First-principles data

vdW-DF-cx run on MgHg2Se2Te (Imm2) finished: volume of the unit cell (12 atoms) = 369.2 Å³
r2SCAN run on gallium molybdenum oxide (GaMoO3) (P-1) finished: volume of the unit cell (Z = 2) = 104.8 Å³, volume per atom = 10.48 Å³
r2SCAN run on Ta2Si5C7 (R3m) finished: volume of the unit cell (hexagonal axes, Z = 3) = 481.6 Å³, volume per atom = 11.47 Å³
HSE06+D3(BJ) run on HfZrS3Se (Pm) finished: volume of the unit cell (6 atoms) = 130.8 Å³
r2SCAN+SOC run on Ti3SbGa2N2 (P3m1) finished: volume of the unit cell = 124.9 Å³, number of formula units Z = 1
MACE-MPA-0 (machine-learned potential) run on MnFeCo2 intermetallic (P4/mmm) finished: volume of the unit cell (Z = 1) = 46.90 Å³
PET-OMat-S (machine-learned potential) run on MoNi4Cu (I422) finished: volume of the unit cell = 152.0 Å³, number of atoms in the cell = 12
PET-OMat-S (machine-learned potential) run on Cd2SSe (P3m1) finished: volume of the unit cell = 112.0 Å³, number of atoms in the cell = 4
MACE-MPA-0 (machine-learned potential) run on AgSn2Sb (R-3m) finished: volume of the unit cell (hexagonal axes) = 322.1 Å³, number of atoms in the cell = 12
r2SCAN run on yttrium technetium silicide (YTc2Si2) (I4/mmm) finished: volume of the unit cell (Z = 2) = 170.8 Å³
MACE-MPA-0+D3(BJ) (machine-learned potential) run on La5YO9 (P3m1) finished: volume of the unit cell (Z = 1) = 235.4 Å³
r2SCAN run on rock-salt CsCl (Fm-3m) finished: volume of the unit cell (Z = 4) = 343.9 Å³, volume per atom = 42.99 Å³
r2SCAN run on yttrium palladium oxide (YPd6O8) (Fm-3m) finished: volume of the unit cell = 882.0 Å³, number of atoms in the cell = 60, volume per atom = 14.70 Å³
PBEsol run on titanium niobium sulfide (TiNbS4) (P2_1/c) finished: volume of the unit cell (Z = 2) = 222.2 Å³, volume per atom = 18.51 Å³
r2SCAN+rVV10 run on LaGeO2(PO4) (P2_1) finished: volume of the unit cell (Z = 2) = 232.0 Å³
r2SCAN+rVV10 run on Sc2CoCuSn2 intermetallic (P3m1) finished: volume of the unit cell = 111.7 Å³, number of formula units Z = 1, volume per atom = 18.61 Å³
HSE06+D3(BJ) run on PS (C2/m) finished: volume of the unit cell = 168.1 Å³, number of atoms in the cell = 8, volume per atom = 21.01 Å³
rMS-RPBEl run on Tl2TaSCl5 (I4mm) finished: volume of the unit cell (Z = 2) = 604.2 Å³
r2SCAN run on yttrium scandium bismuth sulfide (Y2Sc2BiS3) (Cmmm) finished: volume of the unit cell = 350.2 Å³, number of formula units Z = 2
PBE run on Mg2LaTe3F (P-6m2) finished: volume of the unit cell = 184.6 Å³, number of atoms in the cell = 7, volume per atom = 26.37 Å³
r2SCAN run on lanthanum cobalt nitride (LaCoN3) (C2/m) finished: volume of the unit cell (20 atoms) = 314.2 Å³
r2SCAN+D3(BJ) run on tantalum zirconium sulfide (TaZrS4) (P2/m) finished: volume of the unit cell = 124.9 Å³, number of formula units Z = 1
r2SCAN+rVV10 run on C14H12Fe2N2O6 (P2_1/c) finished: volume of the unit cell = 778.3 Å³, number of formula units Z = 2
r2SCAN run on marcasite FeTe2 (Pnnm) finished: volume of the unit cell (Z = 2) = 127.0 Å³